{"compound": "PtPd2Rh", "space_group": "P63/mmc", "method": "r²SCAN", "nearest neighbours (Rh–Pd) [Å]": 2.72, "nearest neighbours (Pt–Pt) [Å]": 2.74}
{"compound": "Sn3AgBa4O12", "space_group": "Im-3m", "method": "r²SCAN", "nearest neighbours (Sn–O) [Å]": 2.04, "nearest neighbours (Ag–O) [Å]": 2.10, "nearest neighbours (Ba–O) [Å]": 2.93}
{"compound": "In2Cu2Te3S", "space_group": "C2", "method": "r2SCAN+rVV10", "nearest neighbours (Cu–S) [Å]": 2.27, "nearest neighbours (In–S) [Å]": 2.54, "nearest neighbours (Cu–Te) [Å]": 2.57}
{"compound": "weberite InCuNa2F7", "method": "r2SCAN+U", "nearest neighbours (Cu–F) [Å]": 1.88, "nearest neighbours (In–F) [Å]": 2.06, "nearest neighbours (Na–F) [Å]": 2.25}
{"compound": "HgZnS2", "space_group": "Pmc21", "method": "r²SCAN", "nearest neighbours (Zn–S) [Å]": 2.33, "nearest neighbours (Hg–S) [Å]": 2.55}
{"compound": "monoclinic potassium gadolinium tungstate", "method": "r²SCAN", "nearest neighbours (W–O) [Å]": 1.78, "nearest neighbours (Gd–O) [Å]": 2.31, "nearest neighbours (K–O) [Å]": 2.82}
{"compound": "CaBaGeSe4", "space_group": "P21/m", "method": "r2SCAN+rVV10", "nearest neighbours (Ge–Se) [Å]": 2.32, "nearest neighbours (Ca–Se) [Å]": 2.96, "nearest neighbours (Ba–Se) [Å]": 3.18}
{"compound": "C16H11ClO2", "space_group": "P-1", "method": "r2SCAN+rVV10", "nearest neighbours (C–H) [Å]": 1.08, "nearest neighbours (C–O) [Å]": 1.21, "nearest neighbours (C–C) [Å]": 1.34, "nearest neighbours (C–Cl) [Å]": 1.75}
{"compound": "Li2Fe3P4O14", "space_group": "P21/c", "method": "r2SCAN+U", "nearest neighbours (P–O) [Å]": 1.51, "nearest neighbours (Li–O) [Å]": 1.99, "nearest neighbours (Fe–O) [Å]": 2.05}
{"compound": "FeZr4Se", "space_group": "Pnma", "method": "r²SCAN", "nearest neighbours (Zr–Fe) [Å]": 2.64, "nearest neighbours (Zr–Se) [Å]": 2.84}
{"compound": "Pt2PdSr4", "space_group": "Cm", "method": "r²SCAN", "nearest neighbours (Pd–Pt) [Å]": 2.89, "nearest neighbours (Pt–Pt) [Å]": 2.91, "nearest neighbours (Sr–Pt) [Å]": 3.05, "nearest neighbours (Sr–Pd) [Å]": 3.09}
{"compound": "Ba2AgGa2", "space_group": "C2/m", "method": "r²SCAN", "nearest neighbours (Ga–Ga) [Å]": 2.44, "nearest neighbours (Ag–Ga) [Å]": 2.79, "nearest neighbours (Ba–Ga) [Å]": 3.33}
{"compound": "TcNa3O4", "space_group": "P2/c", "method": "r²SCAN", "nearest neighbours (Tc–O) [Å]": 1.88, "nearest neighbours (Na–O) [Å]": 2.26}
{"compound": "Ir2PdO6", "space_group": "P321", "method": "r²SCAN", "nearest neighbours (Ir–O) [Å]": 1.96, "nearest neighbours (Pd–O) [Å]": 1.99}
{"compound": "Fe2CeSiC", "space_group": "Cmcm", "method": "r²SCAN", "nearest neighbours (Fe–C) [Å]": 1.86, "nearest neighbours (Fe–Si) [Å]": 2.41, "nearest neighbours (Ce–C) [Å]": 2.61}
{"compound": "GaAuZr", "space_group": "P63/mmc", "method": "r²SCAN", "nearest neighbours (Au–Ga) [Å]": 2.56, "nearest neighbours (Zr–Au) [Å]": 3.02}